DFT results

According to DFT-r2SCAN, LaRh2Zn2 (P4/nmm) has a unit cell volume of 185.8 Å³ and a number of formula units Z of 2.

According to DFT-r2SCAN, monoclinic MgZn2Se2Te (Cm, monoclinic) has a unit cell volume of 310.3 Å³, a number of atoms in the cell of 12 and a volume per atom of 25.86 Å³.